Simulation summary

## AgGa₃Al₁₂ in No. 123
r2SCAN results
Al 3p orbital occupancy per atom: 2.0
occupied Al 3p band centre relative to E_F: -4.44 eV

## La₅Rh₂In in No. 140
r2SCAN results
La 5d orbital occupancy per atom: 2.1
occupied La 5d band centre relative to E_F: -1.76 eV
La 4f orbital occupancy per atom: 0.2
occupied La 4f band centre relative to E_F: -1.55 eV
Rh 4d orbital occupancy per atom: 8.3
occupied Rh 4d band centre relative to E_F: -2.56 eV

## ScMg₅ in No. 123
r2SCAN results
Sc 3d orbital occupancy per atom: 2.2
occupied Sc 3d band centre relative to E_F: -0.88 eV

## Sr₅GeBi₂ in No. 62
r2SCAN+rVV10 results
Bi 6p orbital occupancy per atom: 4.9
occupied Bi 6p band center relative to the valence band maximum: -1.35 eV

## TlBaMnCl₅ in No. 15
r2SCAN+U+rVV10 results
Tl 6s orbital occupancy per atom: 2.0
occupied Tl 6s band center relative to the valence band maximum: -2.89 eV
Tl 6p orbital occupancy per atom: 0.7
Ba 5p orbital occupancy per atom: 6.0
occupied Ba 5p band center relative to the valence band maximum: -10.94 eV
Mn 3d orbital occupancy per atom: 5.2

## La₂Zn₃In₂ in No. 12
r2SCAN results
In 5s orbital occupancy per atom: 1.3
occupied In 5s band centre relative to E_F: -5.41 eV
In 5p orbital occupancy per atom: 2.6
occupied In 5p band centre relative to E_F: -2.00 eV

## Na₆HgF₁₂ in No. 148
r2SCAN results
Hg 5d orbital occupancy per atom: 9.3
occupied Hg 5d band centre relative to E_F: -6.49 eV
F 2p orbital occupancy per atom: 5.6
occupied F 2p band centre relative to E_F: -2.31 eV

## Rh2ZnAl in P4/mmm
r2SCAN results
Rh 4d orbital occupancy per atom: 8.6
occupied Rh 4d band centre relative to E_F: -2.47 eV
Zn 3d orbital occupancy per atom: 10
occupied Zn 3d band centre relative to E_F: -6.94 eV
Al 3p orbital occupancy per atom: 2.1
occupied Al 3p band centre relative to E_F: -4.04 eV

## Ga₆Al₇ in No. 12
r2SCAN results
Ga 4s orbital occupancy per atom: 1.2
occupied Ga 4s band centre relative to E_F: -5.21 eV
Ga 4p orbital occupancy per atom: 1.9
occupied Ga 4p band centre relative to E_F: -3.89 eV
Al 3p orbital occupancy per atom: 2.0
occupied Al 3p band centre relative to E_F: -4.70 eV

## Cs4RbAt5 in Immm
r2SCAN+rVV10 results
Cs 5p orbital occupancy per atom: 6.0
occupied Cs 5p band center relative to the valence band maximum: -7.21 eV
Rb 4p orbital occupancy per atom: 6.0
occupied Rb 4p band center relative to the valence band maximum: -9.86 eV
At 6p orbital occupancy per atom: 5.7
occupied At 6p band center relative to the valence band maximum: -0.40 eV

## Zr6Ru5Cu in Immm
r2SCAN results
Zr 4d orbital occupancy per atom: 2.9
occupied Zr 4d band centre relative to E_F: -2.73 eV
Ru 4d orbital occupancy per atom: 7.4
occupied Ru 4d band centre relative to E_F: -2.70 eV
Cu 3d orbital occupancy per atom: 9.7
occupied Cu 3d band centre relative to E_F: -3.38 eV

## LiSnRuO₄ in No. 74
r2SCAN results
O 2p orbital occupancy per atom: 5.0
occupied O 2p band centre relative to E_F: -4.66 eV

## MoNi₂Pd₆ in No. 12
r2SCAN results
Mo 4d orbital occupancy per atom: 5.1
occupied Mo 4d band centre relative to E_F: -3.14 eV
Ni 3d orbital occupancy per atom: 8.8
occupied Ni 3d band centre relative to E_F: -1.69 eV
Pd 4d orbital occupancy per atom: 9.3
occupied Pd 4d band centre relative to E_F: -3.00 eV

## In₁₄GaBi in No. 123
r2SCAN results
Ga 4p orbital occupancy per atom: 1.7
occupied Ga 4p band centre relative to E_F: -3.35 eV
Bi 6s orbital occupancy per atom: 1.8
occupied Bi 6s band centre relative to E_F: -10.61 eV
Bi 6p orbital occupancy per atom: 3.0
occupied Bi 6p band centre relative to E_F: -2.98 eV

## Tl₃Tb₂ErSe₆ in No. 12
r2SCAN+rVV10 results
Tl 6s orbital occupancy per atom: 1.9
occupied Tl 6s band center relative to the valence band maximum: -5.00 eV
Tl 6p orbital occupancy per atom: 0.9
Tb 5d orbital occupancy per atom: 1.8
Er 5d orbital occupancy per atom: 1.8
Se 4p orbital occupancy per atom: 4.6

## NaHgInCl6 in P-31c
r2SCAN+rVV10 results
Hg 5d orbital occupancy per atom: 10
occupied Hg 5d band center relative to the valence band maximum: -4.93 eV
In 5s orbital occupancy per atom: 0.8
occupied In 5s band center relative to the valence band maximum: -6.25 eV
In 5p orbital occupancy per atom: 1.4
Cl 3p orbital occupancy per atom: 5.5

## LaCeH₂I₄ in No. 187
r2SCAN+rVV10 results
La 5d orbital occupancy per atom: 1.9
La 4f orbital occupancy per atom: 0.2
occupied La 4f band center relative to the valence band maximum: -2.39 eV
Ce 5d orbital occupancy per atom: 1.9
Ce 4f orbital occupancy per atom: 1.2
occupied Ce 4f band center relative to the valence band maximum: -0.27 eV

## TiAlGe in P4/nmm
r2SCAN results
Ti 3d orbital occupancy per atom: 3.0
occupied Ti 3d band centre relative to E_F: -1.48 eV
Al 3p orbital occupancy per atom: 1.9
occupied Al 3p band centre relative to E_F: -4.09 eV
Ge 4s orbital occupancy per atom: 1.3
occupied Ge 4s band centre relative to E_F: -8.85 eV

## RaAg₂SiS₄ in No. 23
r2SCAN results
Ag 4d orbital occupancy per atom: 9.8
occupied Ag 4d band center relative to the valence band maximum: -3.97 eV
Si 3p orbital occupancy per atom: 2.2
S 3p orbital occupancy per atom: 4.9
occupied S 3p band center relative to the valence band maximum: -3.47 eV

## La₂Pd₄Zn₅ in No. 69
r2SCAN results
Zn 3d orbital occupancy per atom: 10
occupied Zn 3d band centre relative to E_F: -7.40 eV

## Cd₂PdNpO₆ in No. 12
r2SCAN+U results
Cd 4d orbital occupancy per atom: 9.9
occupied Cd 4d band center relative to the valence band maximum: -7.44 eV
Pd 4d orbital occupancy per atom: 8.5
occupied Pd 4d band center relative to the valence band maximum: -1.67 eV
Np 6d orbital occupancy per atom: 1.7
occupied Np 6d band center relative to the valence band maximum: -4.34 eV

## ZrMn2Ge2 in I4/mmm
r2SCAN results
Zr 4d orbital occupancy per atom: 3.1
occupied Zr 4d band centre relative to E_F: -2.37 eV
Mn 3d orbital occupancy per atom: 5.9
occupied Mn 3d band centre relative to E_F: -2.27 eV
Ge 4s orbital occupancy per atom: 1.3
occupied Ge 4s band centre relative to E_F: -9.76 eV

## C6Br2F4 in P21/c
r2SCAN+rVV10 results
C 2p orbital occupancy per atom: 2.4
occupied C 2p band center relative to the valence band maximum: -5.64 eV
Br 4p orbital occupancy per atom: 5.0
occupied Br 4p band center relative to the valence band maximum: -2.32 eV
F 2p orbital occupancy per atom: 5.2
occupied F 2p band center relative to the valence band maximum: -6.15 eV

## Er2MgSe4 in Fd-3m
r2SCAN+rVV10 results
Er 5d orbital occupancy per atom: 1.8
Se 4p orbital occupancy per atom: 4.9
occupied Se 4p band center relative to the valence band maximum: -1.83 eV

## La₂Ru₂Ga₃ in No. 2
r2SCAN results
La 5d orbital occupancy per atom: 2.1
occupied La 5d band centre relative to E_F: -2.55 eV
La 4f orbital occupancy per atom: 0.2
occupied La 4f band centre relative to E_F: -1.52 eV
Ru 4d orbital occupancy per atom: 7.4
occupied Ru 4d band centre relative to E_F: -2.05 eV

## RhPtZnIn in No. 47
r2SCAN results
In 5s orbital occupancy per atom: 1.1
occupied In 5s band centre relative to E_F: -6.98 eV
In 5p orbital occupancy per atom: 2.3
occupied In 5p band centre relative to E_F: -4.39 eV

## Au5Ga4 in I4/m
r2SCAN results
Au 5d orbital occupancy per atom: 9.6
occupied Au 5d band centre relative to E_F: -5.04 eV
Ga 4s orbital occupancy per atom: 1.5
occupied Ga 4s band centre relative to E_F: -6.06 eV
Ga 4p orbital occupancy per atom: 2.0
occupied Ga 4p band centre relative to E_F: -3.62 eV

## KNaCeBr₆ in No. 102
r2SCAN+rVV10 results
K 3p orbital occupancy per atom: 6.0
occupied K 3p band center relative to the valence band maximum: -11.72 eV
Ce 5d orbital occupancy per atom: 2.0
Ce 4f orbital occupancy per atom: 1.0
occupied Ce 4f band center relative to the valence band maximum: -0.88 eV
Br 4p orbital occupancy per atom: 5.4

## CsRb2PaCl8 in P2/m
r2SCAN+rVV10 results
Cs 5p orbital occupancy per atom: 6.0
occupied Cs 5p band center relative to the valence band maximum: -6.81 eV
Rb 4p orbital occupancy per atom: 6.0
occupied Rb 4p band center relative to the valence band maximum: -9.67 eV
Pa 6d orbital occupancy per atom: 2.5
Pa 5f orbital occupancy per atom: 1.6

## SrEr₂O₄ in No. 62
r2SCAN results
Er 5d orbital occupancy per atom: 1.3
occupied Er 5d band center relative to the valence band maximum: -2.09 eV
O 2p orbital occupancy per atom: 5.0
occupied O 2p band center relative to the valence band maximum: -1.46 eV

## CsYCdI₆ in No. 149
r2SCAN+rVV10 results
Cs 5p orbital occupancy per atom: 6.0
occupied Cs 5p band center relative to the valence band maximum: -7.21 eV
Y 4d orbital occupancy per atom: 1.7
Cd 4d orbital occupancy per atom: 10
occupied Cd 4d band center relative to the valence band maximum: -7.49 eV
I 5p orbital occupancy per atom: 5.5

## BaCa₂Pd₂ in No. 12
r2SCAN results
Ba 5p orbital occupancy per atom: 6.0
occupied Ba 5p band centre relative to E_F: -13.93 eV
Pd 4d orbital occupancy per atom: 9.7
occupied Pd 4d band centre relative to E_F: -2.70 eV